First-principles data

We ran the study of doping limits (r2SCAN, against HSE06's band edges) on chalcopyrite BeSnAs2 (I-42d) and found that its n-type doping limit below the CBM is 0.09 eV and its EF − EV at the p-type doping limit is -0.37 eV.
When Sr(OH)₂ (strontium hydroxide) (No. 62) is calculated with the study of doping limits (r2SCAN, against HSE06's band edges), the n-type doping limit below the CBM is 1.56 eV and the EF − EV at the p-type doping limit is 1.65 eV.